r2SCAN predicts that δ′-Ti₂N (I4₁/amd, #141) has a plasma energy ħω_p of 3.06 eV, an rms electron group velocity at E_F of 3.29 ×10⁵ m/s, a λ × ρ_0 of 17.9 ×10⁻¹⁶ Ω m², a smallest principal plasma frequency of 2.69 eV, a max. plasma freq. of 3.23 eV and a resistivity × MFP along the best axis of 15.8 ×10⁻¹⁶ Ω m².
r²SCAN+rVV10 gives KP₁₅ (P-1, #2) an E_above_hull of 0.0 meV atom⁻¹, an E_coh per atom of 3.51 eV/atom and a crystallographic density D_x of 2.29 g cm⁻³.
HSE06 gives Mg₂Hg₃ZnS₆ (P3m1, #156) a computed band gap E_g of 1.48 eV.
r²SCAN+rVV10 predicts that a tetragonal CuBS₂ (103)/hexagonal BaAl₂O₄ (0001) junction has a work of separation of 0.925 J m⁻², a smallest cross-interface atomic separation of 2.07 Å and an interface dipole barrier of 0.688 eV.
r2SCAN predicts that Au₂CuAl₃ (P-3m1, #164) (remark: without LO-TO splitting) has a highest-frequency Γ mode without LO–TO splitting of 271 cm-1.
r²SCAN+rVV10 predicts that In₄AsP₃ (Amm2, #38) has a ΔH_f of -0.35 eV/atom.
r²SCAN with HSE06 band edges predicts that Sb on Te's site in Sr2MgTeO6 (C2/m) (in the growth that favours it most) (remark: further charges may be stable) has a defect formation energy E^f for a mid-gap Fermi level of -0.41 eV.
HSE06 gives As vacancy in Ti2RhIrAs2 (Pm) (site 1b at 0.12 0.5 0.88) (remark: further charges may be stable) a transition level ε(+/0) measured from the VBM of 0.64 eV, a transition level ε(+/0) measured down from the CBM of 1.08 eV, a transition level ε(0/-) measured from the VBM of 0.86 eV, a transition level ε(0/-) measured down from the CBM of 0.86 eV, a transition level ε(-/2-) measured from the VBM of 0.93 eV and a transition level ε(-/2-) measured down from the CBM of 0.80 eV.
r2SCAN gives Pr(SO₄)(OH) (P2₁/c, #14) an elastic constant C44 of 33.6 GPa, an elastic constant C55 of 61.0 GPa, an elastic constant C66 of 33.6 GPa, an elastic constant C15 of -1.8 GPa, an elastic constant C25 of 5.0 GPa and an elastic constant C35 of -6.5 GPa.
r2SCAN predicts that InGa2F9 (P-3c1) has a ΔH_f of -2.87 eV/atom.
r²SCAN with the coupling to phonons predicts that Ti₃C₂Se (P-3m1, #164) has a r2SCAN Sommerfeld coefficient of 6.10 mJ/(mol K²).
r2SCAN predicts that a MnP-type FeAs(001) slab (outermost layer As, subsurface Fe) has an isotropic surface stress f (tensile positive) of -0.2 N/m.
r²SCAN with HSE06 band edges predicts that the Pt vacancy in Ta₂Pt₃Se₈ (Pbam, #55) (site 2a at 0 0 0, in the growth that favours it most) (remark: further charges may be stable) has a formation energy in the -1 charge state with the Fermi level at the valence band maximum of 1.73 eV and a formation energy in the -2 charge state with the Fermi level at the valence band maximum of 2.66 eV.
r²SCAN+rVV10 predicts that a tetragonal AgInTe₂ (001)/hexagonal CdS (10-10) junction has a work of separation of 0.50 J m⁻², a smallest cross-interface atomic separation of 2.44 Å and an interface dipole barrier of -0.36 eV.
r²SCAN+rVV10 with HSE06 band edges gives trigonal MgAl₂C₂ (0001) covered by trigonal Ge₂Sb₂Te₅ (0001) a barrier height for holes going from the film to the substrate of 0.16 eV and a barrier height for electrons going from the substrate to the film of -2.04 eV.
r2SCAN predicts that Sc₈CSe₃S₄ (R-3m, #166) has a minimum scandium–carbon bond distance d_min of 2.36 Å, a minimum scandium–sulfur bond distance d_min of 2.54 Å and a minimum scandium–selenium bond distance d_min of 2.70 Å.
PBEsol predicts that Li3Ir8Ge5 (Pm-3m) has a computed band gap E_g of 0.00 eV.
r2SCAN gives LaPtO₃ (Pbcm, #57) a ΔH_f of -2.19 eV/atom.
r2SCAN gives Cd₃HgMg₂O₆ (P1, #1) an avg. distance from Cd to its 4 NNs of 2.214 Å.
a learned potential predicts that glassy As₃₈S₆₂ has a dens. of 2.934 g cm⁻³, an atomic density of 36.548 atoms/nm³ and an average number of nearest neighbors per atom of 2.380.
r2SCAN predicts that K₂Li₂CeS₄ (C2/m, #12) has a computed E_g (direct) of 1.33 eV.
r²SCAN+rVV10 shifted to the HSE06 gap gives C₆H₁₁N₇O₄ (P-1, #2) a static index of refraction (electronic only) of 1.75, a high-frequency dielectric constant of 3.06, an index of refraction at 589 nm of 1.79, an optical birefringence (λ → ∞) of 0.389, an optical birefringence at 589 nm of 0.439 and an Abbe number of 23.
r2SCAN predicts that HfRh₂Ir (P4/mmm, #123) has a g(E_F) of 0.73 per eV per atom.
HSE06+SOC predicts that conduction electrons in Y₃CuGeSe₇ (P6₃, #173) has a Seebeck coefficient S at T = 900 K and doping concentration 1e+18 cm⁻³ of -621 uV/K, a Seebeck coefficient S at T = 900 K and doping concentration 1e+19 cm⁻³ of -423 uV/K, a Seebeck coefficient S at T = 900 K and doping concentration 1e+20 cm⁻³ of -232 uV/K and a Seebeck coefficient S at T = 900 K and doping concentration 1e+21 cm⁻³ of -70 uV/K.